amorphous SiBC:H (8 at.% Si, 23 at.% B, 43 at.% C and 26 at.% H, mass density 2.093 g cm⁻³) | r2SCAN+rVV10 (remark: a learned potential made the glass) | pressure 2.8 GPa
amorphous SiOH (atomic ratio Si:O:H = 85:9:6, mass density 2.171 g cm⁻³) | r2SCAN+rVV10 (remark: a learned potential made the glass) | pressure -1.3 GPa
amorphous BN:H (45 at.% B, 45 at.% N and 10 at.% H, mass density 3.070 g cm⁻³) | r2SCAN+rVV10 (remark: a learned potential made the glass; the glass is under strong stress) | pressure 15.7 GPa
amorphous C51H49 at 2.213 g/cm³ | r2SCAN+rVV10 (remark: a learned potential made the glass; the glass is under strong stress) | pressure 27.3 GPa
amorphous SiC:H (45 at.% Si, 16 at.% C and 39 at.% H, mass density 2.186 g cm⁻³) | r2SCAN+rVV10 (remark: a learned potential made the glass; the alloy has partly unmixed) | pressure 6.3 GPa
amorphous SiN$_{1.222}$ (mass density 2.714 g cm⁻³) | r2SCAN+rVV10 (remark: a learned potential made the glass) | pressure -8.1 GPa
amorphous Si62H24N7O7 at 2.322 g/cm³ | r2SCAN+rVV10 (remark: a learned potential made the glass) | pressure 4.5 GPa
amorphous B$_7$N$_3$ (mass density 3.190 g cm⁻³) | r2SCAN+rVV10 (remark: a learned potential made the glass; the glass is under strong stress) | pressure 26.4 GPa